Lu2YBiO6 [R3]; r2SCAN+rVV10; electron effective mass: 1.16 m_e
Ba4Zn2PNAs2 [Pm], -1.5% biaxial strain in the (001) plane; GGA-PBEsol (remark: doubtful); electron effective mass: 0.31 m_e